r2SCAN run on SnGa6Mg (P4/mmm) finished: 4s-projected electron count per Ga site in the occupied bands = 1.3, centre of gravity of the occupied Ga 4s states with respect to the Fermi energy = -5.38 eV, 4p-projected electron count per Ga site in the occupied bands = 2.0, centre of gravity of the occupied Ga 4p states with respect to the Fermi energy = -4.02 eV, 5s-projected electron count per Sn site in the occupied bands = 1.5, centre of gravity of the occupied Sn 5s states with respect to the Fermi energy = -6.47 eV
r2SCAN+rVV10 with HSE06 band edges run on BaAs2 (Pc), Sn at the As position, at (0.9, 0.35, 0.71) on Wyckoff site 2a, growth optimized to form this defect finished: formation energy (charge -1, Fermi level at VBM) = 1.46 eV
HSE06 run on AgNaS (Cmme) finished: computed electronic band gap = 3.15 eV
r2SCAN+rVV10 run on Cs3GdO3 (C2/m) finished: net spin moment = 0.00 μB/atom
r2SCAN run on AlGaY4 (C2/c) finished: formation energy = -0.36 eV/atom
r2SCAN+U run on CaThF6 (P321) finished: net spin moment = 0.00 μB/atom
r2SCAN run on BiY2TeO8 (Cmmm) finished: atomic volume = 14.1 A^3/atom
r2SCAN run on Yb2Na2B2TeO10 (P21/c) finished: magnitude of the Yb spin magnetic moment with spin-orbit coupling = 0.87 μ_B